perovskite SrFeO3, double counting: following, bands: r2scan, kelvin: 600 | r²SCAN+DMFT at 600 K | spectral weight on magnetic ions normalised to the total at the poorer edge of the DMFT energy gap, assigned 0 if there is no gap or a broad band sets it 0.00 %
Ir2 Nb2 Y1 [I4/mmm] | r2SCAN | unscreened Drude plasma frequency ħω_p 4.21 eV | minimum principal-axis bare plasma energy ħω_p,min 3.85 eV | lowest plasmon energy ħω_pl 14.67 eV | total solar absorptance of an opaque surface 49 % | fraction of daylight transmitted by a 10-nm-thick film 25 % | hyperbolic bandwidth 0.00 eV
Hg3 Mg1 S1 Se1 Te2 [Cm] | HSE06 (remark: doubtful: two programs disagree under PBEsol) | unit-cell parameter a 14.66 Å
As1 Cr1 La1 O1 [P4/nmm] | HSE06 | computed band gap 0.00 eV
Hf1 Sn2 Zr3 [P-4m2] | r2SCAN | magnetic moment per atom 0.00 Bohr magnetons per atom
Ba1 Co1 Pu1 S3 [Cmcm] | r2SCAN | μ_0M 0.24 T | P(E_F) 100 %
Mg3 N4 Sr1 Ti1 [I41/a], V_Mg, site 16f at 0.02 0.41 0.56 | r²SCAN with HSE06 band edges | (-/2-) thermodynamic transition level above the valence band edge 1.08 eV | (-/2-) thermodynamic transition level below the conduction band edge 2.51 eV
Be1 Cl3 Cs1 [C2/m], Se_Cl (3-fold site), 1 in 18 | PBEsol | computed maximum gap around the Fermi energy 4.103 eV | computed HOMO-LUMO energy gap ΔE_HL 0.705 eV
Ti5PdZn6 [Immm] | r2SCAN | mean Bader effective charge Q_B of Ti 1.02 e | mean Bader effective charge Q_B of Pd -0.87 e | mean Bader effective charge Q_B of Zn -0.70 e
Ag2Ga2Se3S [C2], S vacancy | r²SCAN with HSE06 band edges | number of unpaired spins in charge state +2 0.00 | number of unpaired spins in charge state 0 0.00 | number of unpaired spins in charge state -1 1
cubic ScPd3(110) deposited on orthorhombic Sc2Se3(001) | r²SCAN+rVV10 | shortest film–substrate distance 2.66 Å | interfacial dipole energy 0.05 eV
Br1 Cl3 Gd2 H2 [P3m1] | HSE06 | computed band gap 5.10 eV